r2SCAN+rVV10 gives thallium magnesium chloride [Pnma] a Tl s character of the valence band edge of 26 %.